DFT results

Formula  Symmetry  Method  Result
Ti₃Cu₅Al₂  P4/mmm  SevenNet-0 (machine-learned potential)  volume of the conventional unit cell 141.0 Å³; number of formula units Z 1
Fe₂MnNiB₄  Pm  MACE-MPA-0 (machine-learned potential)  unit cell volume 62.77 Å³; number of formula units Z 1
MoCu₃  Fm-3m  r²SCAN  unit cell volume 201.7 Å³; number of atoms in the cell 16
NiIr  P4/mmm  MACE-MPA-0 (machine-learned potential)  unit cell volume 25.67 Å³; number of atoms in the cell 2; volume per atom 12.84 Å³
pyrite-type PdSe₂  -  PBEsol  cell volume 232.9 Å³; number of atoms in the cell 12
MoRh  R-3m  PET-OMat-S (machine-learned potential)  cell volume (hexagonal axes, 6 atoms) 89.00 Å³
Rb₂WBr₆  Fm-3m  rev-vdW-DF2  cell volume (Z = 4) 1113 Å³; volume per atom 30.91 Å³
Sc₃ZrIn  C2/m  r²SCAN  unit cell volume (Z = 4) 471.4 Å³; volume per atom 23.57 Å³